Simulation summary

[DD-RSH-CAM] BaPtCl6 in C2/c, K on Ba's site (remark: further charges may be stable): (0/-) level relative to the valence band maximum = 1.43 eV, (0/-) level's depth below the conduction band minimum = 3.21 eV
[r²SCAN+rVV10] CoAl(110) in contact with rutile-structured IrO2(110) (remark: this method failed its lab check): work of interfacial separation per unit area = 3.05 J/m^2, adhesion energy Wad (capped at twice the metal's surface energy) = 3.05 J/m^2, Young contact angle θY = 82 °
[r²SCAN] B2 Cr1 O6 in Ibam, No. 72: cell volume per atom = 10.6 Å³ per atom
[r²SCAN] B1 Ir6 Mn2 in Fm-3m, No. 225: elastic constant C11 = 438 GPa, elastic constant C12 = 186 GPa, elastic constant C44 = 126 GPa
[r²SCAN] Al4 Fe1 Mg1 in Pmma, No. 51: magnetic moment on the iron atom = 1.23 Bohr magnetons
[r²SCAN+U] Al1 B2 Fe1 O6 in R-3, No. 148, absolute temperature 600 K: phonon frequency at 50% of cumulative κ_lat (grain size 100 nm) = 159 1/cm, phonon frequency at 90% of cumulative κ_lat (grain size 100 nm) = 385 1/cm
[r²SCAN] O5 Y2 Zr1 in Pnma, No. 62, absolute temperature 300 K: phonon frequency at 50% of cumulative κ_lat (grain size 100 nm) = 95 1/cm, phonon frequency at 90% of cumulative κ_lat (grain size 100 nm) = 230 1/cm
[r²SCAN+rVV10] Cl6 K1 Pb2 in P4_2/mnm, No. 136: EFG Vzz (K) = -0.54 ×10²¹ V/m², asymmetry parameter η of the K EFG tensor = 0.83, absolute value of eQV_zz/h at the potassium nucleus = 0.785 MHz, highest K NQR frequency = 0.436 MHz, EFG Vzz (Pb) = 4.36 ×10²¹ V/m², asymmetry parameter η of the Pb EFG tensor = 0.40
[r²SCAN+rVV10] La3 O6 Sc1 in R-3, No. 148: electron DOS mass = 0.73 m₀, valence-band DOS effective mass = 11.04 m₀, minimum interband spacing to the next-higher band over near-edge electron states = 0.12 eV, electron effective mass in the lightest direction = 0.73 m₀, effective electron mass mn* in the direction of largest mass = 0.81 m₀, energy of the lowest opposite-spin conduction state above the conduction band minimum = 0.00 eV
[HSE06] O6 W2 Zn1 in Cc, No. 9: size of the largest magnetic moment inside any tungsten atomic sphere = 0.40 Bohr magnetons
[r²SCAN+U] In1 O8 Sc1 W2 in P-3m1, No. 164: hull distance = 103 meV atom⁻¹, density ρ = 5.05 g/cm^3
[r²SCAN] Pt6 Rh1 V1 in P4/mmm, No. 123: ωp = 4.16 eV, rms band velocity at the Fermi level = 2.74 ×10⁵ m/s, figure of merit ρ0λ = 8.80 ×10⁻¹⁶ Ω m², ħω_p,min = 3.29 eV, largest intraband plasma frequency = 4.53 eV, product of bulk resistivity and mean free path (ρ0λ) along the optimal axis = 7.66 ×10⁻¹⁶ Ω m²
[r²SCAN] Gd2Co7-type Y2Ni7: Fermi-level density of states = 0.76 per eV per atom
[r²SCAN+rVV10] Hf1 Se6 Tl2 U2 in C2/m, No. 12: mean Bader atomic volume of thallium = 31.8 Å^3, mean Bader atomic volume of uranium = 22.2 Å^3, mean Bader atomic volume of hafnium = 13.8 Å^3, mean Bader atomic volume of selenium = 34.2 Å^3
[PBEsol] Ni2 Pd1 in Immm, No. 71: electronic mean free path λ at room temperature weighted by contribution to the current = 64 nm, transport spin polarization P (majority minus minority) = 79 %
[r²SCAN] Ni2 Pt3 in C2/m, No. 12, cell parameters taken from Rh3Ni2: frequency of the lowest Γ-point optical mode (negative values denote imaginary frequencies) = 129.0 1/cm
[DD-RSH-CAM] Ag1 Cu1 S1 in Pnma, No. 62, substitutional chlorine on the sulfur site: (+/-) level relative to the valence band maximum = 1.00 eV, (+/-) level's depth below the conduction band minimum = 0.35 eV
[r²SCAN+rVV10] La8SiBi3Te4 in R-3m: EFG Vzz (Si) = 0.33 ×10²¹ V/m², asymmetry parameter η of the Si EFG tensor = 0.00, EFG Vzz (Bi) = 4.27 ×10²¹ V/m², asymmetry parameter η of the Bi EFG tensor = 0.45, absolute value of eQV_zz/h at the bismuth nucleus = 43.6 MHz, highest Bi NQR frequency = 7.14 MHz
[r²SCAN] Hf1 Li1 Np1 S4 in Imma, No. 74: formation energy = -1.88 eV per atom
[r²SCAN] Ni0.75Pd0.25Ge in Pnma, No. 62, randomly mixed alloy: E_mix = 20.3 meV atom⁻¹, enthalpic interaction parameter = 0.217 eV per shared site, density ρ = 8.47 g/cm^3, excess volume over the linear Vegard interpolation between end members = 0.5 %
[r²SCAN] Mg1 O3 Zn2 in Cc, No. 9: thermal expansion contribution to the band gap temperature coefficient at room temperature = -0.03 meV/K, band gap shift due to zero-point lattice expansion = -19 meV, thermal expansion contribution to the band gap renormalization at room temperature (including zero-point expansion) = -20 meV
[r²SCAN] Cl8 Hf1 Th1 in I-4m2, No. 119 (remark: doubtful: the cell and its end members may not have kept one structure): enthalpy of mixing ΔH_mix from the I41/amd end members ThCl4 and HfCl4 = 19.06 meV atom⁻¹
[PBEsol] Ba1 Li2 O4 Ti1 in I-42m, No. 121, neutral missing oxygen atom, 32-atom supercell, referenced to the pure elements: defect formation enthalpy ΔHf = 6.08 eV
[r²SCAN] As1 N1 Ni2 Y1 in Cmcm, No. 63: bare intraband plasma frequency ħω_p = 3.57 eV, smallest principal value of unscreened ħω_p = 3.17 eV, lowest plasmon frequency = 17.86 eV, −ε1/ε2 at 633 nm = 0.10, fraction of incident sunlight absorbed by an opaque specimen = 50 %, visible light transmittance of a 10 nm film = 40 %
[PBEsol] Bi1 S3 Sc1 in R3c, No. 161, (0001) plane strained biaxially by -2%: calculated direct band gap = 1.436 eV
[r²SCAN] O4 Rb2 W1 in C2/m, No. 12: elastic shear modulus = 10.2 GPa, E = 27.4 GPa, Poisson's ratio = 0.34, density ρ = 4.86 g/cm^3, bulk modulus −V(∂P/∂V) = 28.4 GPa, A^U = 1.7
[PBEsol] As1 Au1 Te1(010) surface in Cm, No. 8, 6.0 Å thick film: work function Φ = 4.80 eV
[r²SCAN+rVV10 with HSE06 band edges] C15H10CdO6 in P2/c, No. 13, missing carbon atom, Wyckoff position 4g (0.24, 0.37, 0.13), in equilibrium with the host's decomposition products: defect formation energy at mid-gap = 0.71 eV
[r²SCAN] Ge2 Hf1 in Cmcm, No. 63, absolute temperature 600 K: median heat-carrier speed in the most thermally conductive direction = 1.8 km/s, median relaxation time of heat-carrying phonons along the highest-κ direction = 4.7 ps
[r²SCAN+rVV10] P-3m1 Sb2Te(0001) on R-3m RbSmS2(0001): shortest film–substrate distance = 3.79 Å, interface dipole barrier = 1.97 eV
[r²SCAN] ordered ZrRhCuIn0.5Al0.5 in P-4m2, No. 115: ωp = 3.84 eV, rms band velocity at the Fermi level = 3.75 ×10⁵ m/s, figure of merit ρ0λ = 12.9 ×10⁻¹⁶ Ω m²
[r²SCAN+rVV10 shifted to the HSE06 gap] K1 Pd1 Se3 U1 in Cmcm, No. 63: n∞ = 3.28, high-frequency dielectric constant = 10.8, index of refraction at 589 nm = 2.15, long-wavelength birefringence = 1.084, birefringence at 589 nm = 1.071, energy at which direct absorption first reaches 1 per micrometre = 0.96 eV